[GFN1-xTB (tight binding)] Ga4PAs3 (Amm2): conventional cell volume = 377.8 Å³, number of formula units Z = 2
[r2SCAN+U] PrMn7O12 (Im-3): unit cell volume (40 atoms) = 418.0 Å³
[rev-vdW-DF2] Zr2MgBr6 (P-3m1): unit cell volume (9 atoms) = 226.8 Å³
[r²SCAN] Ca2MgO3 (P-3m1): volume of the conventional unit cell (Z = 1) = 73.50 Å³
[r²SCAN] LaHfP2 (R-3m): unit cell volume (hexagonal axes) = 264.6 Å³, number of formula units Z = 3
[LAK] C40 NbSi2 (P6222): unit cell volume = 132.9 Å³, number of atoms in the cell = 9
[GGA-PBEsol] CoNi2Si6 (I4/mmm): cell volume V (18 atoms) = 229.1 Å³
[r2SCAN+rVV10] Au4CsSb2 (I4/mmm): unit cell volume (Z = 2) = 436.5 Å³
[LDA] NbC (P-6m2): unit cell volume (2 atoms) = 22.36 Å³
[r2SCAN+D3(BJ)-ATM] CdCa2I6 (C2/m): unit cell volume (18 atoms) = 709.4 Å³, volume per atom = 39.41 Å³
[PET-OMAD-S (machine-learned potential)] Al2MoNb2 (P-1): cell volume (5 atoms) = 80.69 Å³, volume per atom = 16.14 Å³
[GGA-PBEsol] Co3W (I4/mmm): unit cell volume = 179.3 Å³, number of atoms in the cell = 16